Rh3NdC (space group Pm-3m) by SevenNet-l3i5 (machine-learned potential) => unit-cell volume (5 atoms) 76.13 Å³
AlScPAs (space group Pmm2) by SevenNet-0 (machine-learned potential) => unit-cell volume (Z = 1) 98.97 Å³
MnAgAsS3 (space group Cc) by PBE (remark: not the ground state) => unit-cell volume (24 atoms) 533.3 Å³
V3TeSe5 (space group Cm) by rev-vdW-DF2 => unit-cell volume 363.7 Å³, number of atoms in the cell 18
SnPt2Sb (space group P-6m2) by r2SCAN => unit-cell volume 82.16 Å³, number of atoms in the cell 4
AgAu8 (space group I4/mmm) by SevenNet-l3i5 (machine-learned potential) => unit-cell volume 326.0 Å³, number of formula units Z 2, volume per atom 18.11 Å³
Co5RuTa2 (space group Cmmm) by HSE06 => unit-cell volume 193.2 Å³, number of formula units Z 2, volume per atom 12.07 Å³
Si2OS3 (space group P-4n2) by r2SCAN+rVV10 => unit-cell volume (24 atoms) 517.0 Å³
wurtzite BP (space group P63mc) by PBEsol => unit-cell volume 46.18 Å³, number of formula units Z 2
GaCuSr (space group P6_3/mmc) by PBEsol => unit-cell volume 137.2 Å³, number of formula units Z 2
ZnHg4Se4Te (space group Imm2) by PET-OMat-S+D3(BJ) (machine-learned potential) => unit-cell volume (20 atoms) 583.9 Å³, volume per atom 29.19 Å³
YAG (Y3Al5O12) (space group Ia-3d) by LDA => unit-cell volume (160 atoms) 1677 Å³
AuAsTe (space group Cm) by LDA => unit-cell volume (Z = 4) 277.4 Å³
BiSb3Se4Te2 (space group Cm) by r2SCAN+D3(BJ) => unit-cell volume 588.4 Å³, number of formula units Z 2, volume per atom 29.42 Å³
AgPd5S (space group P4/mmm) by GAM => unit-cell volume (7 atoms) 115.9 Å³
HfIrSi (space group Pnma) by r2SCAN => unit-cell volume 188.2 Å³, number of formula units Z 4, volume per atom 15.68 Å³
Rh2MoZr3 (space group P4/mmm) by r2SCAN => unit-cell volume (6 atoms) 107.7 Å³
hexagonal La2O2S (space group P-3m1) by r2SCAN => unit-cell volume (Z = 1) 99.01 Å³
V2Li3NaF12 (space group P1) by PBE+U => unit-cell volume 217.8 Å³, number of formula units Z 1
ZnMgS2 (space group Pmmn) by PBEsol => unit-cell volume (8 atoms) 132.9 Å³
yttrium pentaphosphide (space group P2_1/m) by PBEsol => unit-cell volume (12 atoms) 234.3 Å³
InAl4N2P3 (space group R3m) by PBEsol => unit-cell volume (hexagonal axes, 30 atoms) 515.1 Å³
wurtzite GaN (space group P63mc) by Stillinger-Weber (force field) => unit-cell volume (4 atoms) 45.93 Å³
Cs2Fe2O3Se (space group Pma2) by r2SCAN => unit-cell volume (16 atoms) 357.6 Å³